compound; symmetry; theory; result
Si2CGe; P3m1; GFN1-xTB (tight binding); "conventional cell volume 132.4 Å³; number of formula units Z 2"
YPt2; Fd-3m; PET-OMat-S (machine-learned potential); "unit cell volume 454.3 Å³; number of atoms in the cell 24"
AuZn5; F-43m; PET-MAD-S 1.6 (machine-learned potential); "unit cell volume 354.5 Å³; number of atoms in the cell 24"
InGaPAs; R3m; PBEsol; "conventional cell volume (hexagonal axes) 288.6 Å³; number of formula units Z 3; volume per atom 24.05 Å³"
TlCu4Se3; P4/mmm; PBEsol; conventional cell volume (8 atoms) 148.2 Å³
CaB4O6F2; P-1; r2SCAN; "volume of the conventional unit cell (Z = 2) 305.5 Å³; volume per atom 11.75 Å³"
Ca3SiO; Pm-3m; HSE06; "cell volume 104.0 Å³; number of formula units Z 1"
GeBi2Te4; R-3m; GFN1-xTB (tight binding); "volume of the unit cell (hexagonal axes) 591.6 Å³; number of formula units Z 3; volume per atom 28.17 Å³"
FeRh2In; P4/mmm; PBEsol; "unit cell volume (Z = 1) 58.47 Å³; volume per atom 14.62 Å³"
Sr5CaNb2O8; I4/mmm; r2SCAN; "unit cell volume 472.3 Å³; number of formula units Z 2; volume per atom 14.76 Å³"
Au2Ga2P2SbAs; P2; r2SCAN; unit cell volume (8 atoms) 182.9 Å³
Ba2VO3H; Immm; HSE06; "unit-cell volume 207.9 Å³; number of atoms in the cell 14; volume per atom 14.85 Å³"